Computed values

crystal & space group & method & result & observed \\
\hline
Ba4AuZn2 & Cmcm & r2SCAN & E_above_hull 54 meV atom⁻¹; atomization energy per atom 2.37 eV/atom; N(EF) 0.89 per eV per atom; bare electronic specific heat coefficient γ 14.63 mJ/(mol K²); ρ 4.85 g/cc; E_form (SOC) -0.294 eV/atom & - \\
Pd3Zn2Al2 & R-3m & r2SCAN & E_above_hull 68 meV atom⁻¹; atomization energy per atom 3.86 eV/atom; N(EF) 0.24 per eV per atom; bare electronic specific heat coefficient γ 3.92 mJ/(mol K²); ρ 7.87 g/cc & - \\
Sc4CoPt2 & R-3m & r2SCAN & E_above_hull 27 meV atom⁻¹; atomization energy per atom 5.51 eV/atom; N(EF) 0.43 per eV per atom; bare electronic specific heat coefficient γ 7.07 mJ/(mol K²); ρ 7.87 g/cc; E_form (SOC) -0.911 eV/atom & - \\
La4SiTe2S & P2/m & r²SCAN+rVV10 & E_above_hull 11 meV atom⁻¹; atomization energy per atom 5.51 eV/atom; N(EF) 0.42 per eV per atom; bare electronic specific heat coefficient γ 7.92 mJ/(mol K²); ρ 5.88 g/cc; E_form (SOC) -1.785 eV/atom & - \\
Ti2Pd8Ge & Immm & r2SCAN & E_above_hull 76 meV atom⁻¹; atomization energy per atom 4.73 eV/atom; N(EF) 0.40 per eV per atom; bare electronic specific heat coefficient γ 10.3 mJ/(mol K²); ρ 10.08 g/cc & - \\
Sc8CoAl2 & Immm & r2SCAN & E_above_hull 45 meV atom⁻¹; atomization energy per atom 4.24 eV/atom; N(EF) 0.78 per eV per atom; bare electronic specific heat coefficient γ 20.1 mJ/(mol K²); ρ 3.38 g/cc & - \\
UFe2Si2 & I4/mmm & r2SCAN & E_above_hull 0.0 meV atom⁻¹; atomization energy per atom 5.25 eV/atom; N(EF) 0.48 per eV per atom; bare electronic specific heat coefficient γ 5.60 mJ/(mol K²); ρ 8.63 g/cc; E_form (SOC) -0.430 eV/atom & Sommerfeld coefficient = 17.5 mJ/(mol K²) (ThCr2Si2 type) \\
VPd15In4 & P4/mmm & r2SCAN & E_above_hull 18 meV atom⁻¹; atomization energy per atom 4.23 eV/atom; N(EF) 0.63 per eV per atom; bare electronic specific heat coefficient γ 29.6 mJ/(mol K²); ρ 11.16 g/cc & - \\
HfRuIrZn & Pmmm & r2SCAN & E_above_hull 47 meV atom⁻¹; atomization energy per atom 5.91 eV/atom; N(EF) 0.56 per eV per atom; bare electronic specific heat coefficient γ 5.24 mJ/(mol K²); ρ 14.7 g/cc; E_form (SOC) -0.597 eV/atom & - \\
MgPt4Ga2Al & R-3m & r2SCAN & E_above_hull 83 meV atom⁻¹; atomization energy per atom 5.00 eV/atom; N(EF) 0.22 per eV per atom; bare electronic specific heat coefficient γ 4.08 mJ/(mol K²); ρ 13.36 g/cc; E_form (SOC) -0.748 eV/atom & - \\
BaAgGe & Imm2 & r2SCAN & E_above_hull 33 meV atom⁻¹; atomization energy per atom 3.41 eV/atom; N(EF) 0.17 per eV per atom; bare electronic specific heat coefficient γ 1.20 mJ/(mol K²); ρ 6.64 g/cc & - \\
Au6Al2Sn & C2/m & r2SCAN & E_above_hull 53 meV atom⁻¹; atomization energy per atom 3.64 eV/atom; N(EF) 0.30 per eV per atom; bare electronic specific heat coefficient γ 6.30 mJ/(mol K²); ρ 13.19 g/cc; E_form (SOC) -0.206 eV/atom & - \\
Tm2CoIn8 & P4/mmm & r2SCAN & E_above_hull 0.0 meV atom⁻¹; N(EF) 0.37 per eV per atom; bare electronic specific heat coefficient γ 9.6 mJ/(mol K²); ρ 8.84 g/cc; net non-4f magnetic moment 0.00 μB per formula unit & - \\
Ti6IrZn5 & Cmmm & r2SCAN & E_above_hull 44 meV atom⁻¹; atomization energy per atom 3.90 eV/atom; N(EF) 0.56 per eV per atom; bare electronic specific heat coefficient γ 15.8 mJ/(mol K²); ρ 7.38 g/cc; E_form (SOC) -0.356 eV/atom & - \\
Ag3MoBr6Cl2 & C2/m & r²SCAN+U+rVV10 & E_above_hull 69 meV atom⁻¹; N(EF) 0.68 per eV per atom; bare electronic specific heat coefficient γ 19.3 mJ/(mol K²); ρ 5.16 g/cc & - \\
BaAu4Al8Si & P4mm & r2SCAN & E_above_hull 10 meV atom⁻¹; atomization energy per atom 4.02 eV/atom; N(EF) 0.26 per eV per atom; bare electronic specific heat coefficient γ 8.7 mJ/(mol K²); ρ 7.17 g/cc; E_form (SOC) -0.545 eV/atom & - \\